First-principles data

Q: What does LDA+SOC give for CsKCa2P2 (P4mm)?
A: The conventional cell volume (6 atoms) is 183.8 Å³.

Task: estimate the MACE-MPA-0 (machine-learned potential) result for EuGe2-type calcium disilicide (P-3m1).
Answer: conventional cell volume 63.47 Å³ and number of formula units Z 1

Q: What does PBEsol give for Pt3Sn4 (C2/m)?
A: The conventional cell volume is 287.1 Å³, the number of atoms in the cell is 14 and the volume per atom is 20.51 Å³.

Task: estimate the PET-OMat-S (machine-learned potential) result for L12 PtCu3.
Answer: conventional cell volume 51.35 Å³ and number of atoms in the cell 4

Task: estimate the WC result for RuAl2 (I4/mmm).
Answer: conventional cell volume (Z = 2) 82.70 Å³

Task: estimate the OFR2 result for Ni2TaAl3 (Cmmm).
Answer: conventional cell volume 161.7 Å³ and number of atoms in the cell 12

Q: What does PBEsol give for Pt5PdGe2Si (Amm2)?
A: The conventional cell volume (18 atoms) is 266.8 Å³.

Q: What does PBE give for rutile TiO2 (P42/mnm)?
A: The conventional cell volume is 64.15 Å³, the number of formula units Z is 2 and the volume per atom is 10.69 Å³.

Task: estimate the PET-OMat-S (machine-learned potential) result for La2Ni3Si2 (C2/m).
Answer: conventional cell volume (Z = 2) 251.5 Å³ and volume per atom 17.97 Å³

Task: estimate the r2SCAN result for ordered Cd0.25Zn0.75Se (P3m1).
Answer: conventional cell volume (8 atoms) 193.6 Å³

Task: estimate the SevenNet-0 (machine-learned potential) result for titanium (Cmcm).
Answer: conventional cell volume (4 atoms) 69.63 Å³

Task: estimate the PET-OMAD-S (machine-learned potential) result for LiMgBN2 (I-4m2).
Answer: conventional cell volume (Z = 2) 126.6 Å³